Compound  Theory  Remark  Result
Pm-3m TmTl(100) on top of Pm-3m BaZrO3(100)  r2SCAN+rVV10  this method failed a lab check: work of separation  work of separation 2.18 J/m²
Fm-3m PrN(100) on top of Fm-3m LiCl(100)  r2SCAN+rVV10  -  work of separation 0.817 J/m²; shortest distance across 2.57 Å; interface dipole -1.29 eV
Pm-3m BaZrO3(100) on top of I4/mmm Ba2ZnN2(001), lattice match 3  r2SCAN+rVV10  -  work of separation 2.41 J/m²; shortest distance across 2.05 Å; interface dipole 2.62 eV
R-3m Sb2Te3(0001) on top of Cc Cu2SiS3(010)  r2SCAN+rVV10  -  work of separation 0.249 J/m²; shortest distance across 2.75 Å; interface dipole -0.749 eV
P6_3/mcm Hf5Ge3(10-10) on top of P4_2/mnm IrO2(100)  r2SCAN+rVV10  -  work of separation 5.87 J/m²; shortest distance across 2.03 Å; contact potential -2.38 eV
Pnma CaTiO3(010) on top of Fm-3m BaTe(100)  r2SCAN+rVV10  -  work of separation 0.652 J/m²; shortest distance across 2.65 Å; interface dipole 0.124 eV
Fm-3m SnF3(100) on top of I-42m Cu2CdSiTe4(001)  r2SCAN+rVV10  -  work of separation 0.333 J/m²; shortest distance across 2.35 Å; interface dipole 0.486 eV
P6_3/mmc NbSe2(0001) on top of P2_1/c Ba2TiO4(010)  r2SCAN+rVV10  this method failed a lab check: work of separation  work of separation 0.338 J/m²
F-43m SiC(110) on I4/mmm CaO2(001)  r2SCAN+rVV10  -  work of separation 1.99 J/m²; shortest distance across 1.53 Å; interface dipole 0.76 eV
P6_3/mmc Ru(10-10) on top of P-31m Ta2N(10-10), lattice match 4  r2SCAN+rVV10  -  work of separation 4.81 J/m²; shortest distance across 2.11 Å; contact potential 0.624 eV
Fm-3m Fe3Si(110) on P21/c LaTaO4(100)  r2SCAN+rVV10  this method failed a lab check: work of separation  work of separation 1.36 J/m²
Fm-3m AgCl(110) on top of P4_2/mnm SnO2(100), lattice match 3  r2SCAN+rVV10  -  work of separation 0.551 J/m²; shortest distance across 2.18 Å; interface dipole 0.175 eV
R-3m RbTmO2(0001) on Pnma LaScO3(100), fit 4  r2SCAN+rVV10  -  work of separation 0.267 J/m²; shortest distance across 3.06 Å; interface dipole -0.829 eV
P6_3/m Si3N4(10-10) on top of P4/nmm SrHBr(001)  r2SCAN+rVV10  -  work of separation 0.471 J/m²; shortest distance across 2.40 Å; interface dipole 0.660 eV
Ccce AuSn4(010) on top of P2_1/c HfO2(11-1)  r2SCAN+rVV10  this method failed a lab check: work of separation  work of separation 0.582 J/m²
P21/m Nb2Se3(10-1) on Fm-3m YN(100)  r2SCAN+rVV10  this method failed a lab check: work of separation  work of separation 0.843 J/m²
P6_3/mcm Hf5Si3(10-10) on top of P6_3/mmc Mg(0001)  r2SCAN+rVV10  -  work of separation 2.40 J/m²; shortest distance across 2.66 Å; contact potential -0.128 eV
Imma MgB7(011) on top of F-43m GaSb(110)  r2SCAN+rVV10  -  work of separation 1.70 J/m²; shortest distance across 2.03 Å; interface dipole 0.553 eV
Au(111) on a δ-MoN-type MoN(0001) substrate  r2SCAN+rVV10  -  work of separation 1.87 J/m²; work of adhesion (at most twice the metal's surface energy) 1.87 J/m²; spacing 1.73 Å
P4_2/mnm TiO2(100) on top of Pnma BaI2(001), lattice match 2  r2SCAN+rVV10  -  work of separation 0.427 J/m²; shortest distance across 2.68 Å; interface dipole 0.438 eV
P4/nmm SrTiN2(001) on I-42m Cu2CdSnTe4(001)  r2SCAN+rVV10  -  work of separation 0.698 J/m²; shortest distance across 1.86 Å; interface dipole -1.51 eV
P-3m1 MgI2(0001) on P21 Te2O5(10-1), fit 2  r2SCAN+rVV10  -  work of separation 0.197 J/m²; shortest distance across 3.12 Å; interface dipole -0.237 eV
Pnna BiNbO4(010) on top of F-43m AlP(110)  r2SCAN+rVV10  -  work of separation 0.90 J/m²; shortest distance across 1.77 Å; interface dipole -2.08 eV
Mo(110) on SrO(110) (rock salt structure)  r2SCAN+rVV10  this method failed a lab check: a work of adhesion's change between two substrates  work of separation 1.78 J/m²; work of adhesion (at most twice the metal's surface energy) 1.78 J/m²; contact angle 118 degrees